Calculated properties

MnPd3 (P63/mmc, #194) by revTPSS => magnetic moment per formula unit 0.00 μB
Zn2In2Se5 (I-4, #82) by r2SCAN+rVV10 => net moment per formula unit 0.00 μB
Hf3In2B4 (P-6m2, #187) by r2SCAN meta-GGA => net magnetic moment 0.00 μB per formula unit
TaBe (Cmcm) by DFT (PBEsol) => net moment per formula unit 0.00 μB
GaZr7N8 (Fm-3m, #225) by r2SCAN meta-GGA => net moment 0.00 μB/formula unit
CuIr3Ni2 (P3m1, #156) by DFT (PBE) (remark: another spin order may be lower) => net magnetisation per formula unit 1.57 μ_B
Ti6CuAg2 (I4/mmm, #139) by r2SCAN meta-GGA => net magnetisation per formula unit 0.00 μ_B
NiAlF6 (R-3, #148) by r2SCAN+U => total magnetic moment per formula unit 0.00 μB
Ba2MoN2 (P-1) by r2SCAN meta-GGA => magnetic moment 0.00 μB/formula unit
InSiSe3 (R-3, #148) by vdW-DF-cx => net moment per formula unit 0.00 μB
BaAl2Si2 (Pnma, #62) by r2SCAN meta-GGA => total magnetic moment 0.00 μB per formula unit
Sc3AlB (Pm-3m, #221) by DFT (PBEsol) => net magnetic moment 0.00 μB per formula unit
La12Nb3ReO28 (Pm, #6) by HSE06 hybrid DFT (remark: the magnetic order is undecided) => net magnetisation per formula unit 2.00 μ_B
Fe3SO6 (R3, #146) by HSEsol (remark: another spin order may be lower) => magnetic moment 4.0 μB/formula unit
LuMn2B6 (Immm, #71) by LAK (remark: other calculations of this phase find no net moment) => net magnetic moment 3.94 μB/formula unit
Sr2ZnTeO6 (C2/m, #12) by HSE06 hybrid DFT => net magnetic moment 0.00 μB per formula unit
LiYbSe2 (P63/mmc, #194) by r2SCAN meta-GGA => magnetic moment 0.00 μB per formula unit
chromium orthophosphate (C2/m, #12) by r2SCAN meta-GGA => magnetic moment per formula unit 0.00 μB
Zn2NI (Pnma) by HSE06 hybrid DFT => magnetic moment per formula unit 0.00 μB
YIn3Ir4O14 (R-3m, #166) by DFT (PBEsol) (remark: another spin order may be lower) => total spin moment per formula unit 0.75 μB
Y2NiPtO6 (P21/c, #14) by DFT (PBE) => magnetic moment per formula unit 2.0 μB
Ga2BAs3 (P42/mnm, #136) by r2SCAN meta-GGA => magnetic moment per formula unit 0.00 μB
YInRu2O7 (Imma, #74) by r2SCAN meta-GGA (remark: not the ground state) => total magnetic moment per formula unit 4.00 μB
Na3MoO4 (P-1, #2) by r2SCAN+U (remark: the magnetic order is undecided) => total spin moment per formula unit 1.00 μB
ZrB3 (R-3m, #166) by r2SCAN meta-GGA => net magnetic moment 0.00 μB per formula unit
Sr4La2Bi2Zn3NiTa4O24 (P-1, #2) by r2SCAN meta-GGA (remark: the magnetic order is undecided) => magnetic moment per formula unit 2.0 μB
LiScMgPt (P4/nmm) by r2SCAN meta-GGA => magnetic moment 0.00 μB/formula unit
PbHfS3 (R3c, #161) by r2SCAN+rVV10 => magnetic moment per formula unit 0.00 μB
Sc2FeSn6 (Cmmm, #65) by r2SCAN meta-GGA => net moment 0.00 μB/formula unit
SrTcO3 (Pnma) by r2SCAN meta-GGA => magnetic moment 0.00 μB/formula unit
MnCo3 (I4/mmm, #139) by r2SCAN meta-GGA => net moment per formula unit 9.09 μB
Ta2SiO7 (P2) by r2SCAN+rVV10 => magnetic moment per formula unit 0.00 μB